1. VNb2TaSi4 (space group Pmm2): PET-MAD-S 1.6 (machine-learned potential) (remark: doubtful: it relaxed to a cell whose proportions differ from the given one's by over 8%) unit cell volume 122.3 Å³, number of atoms in the cell 8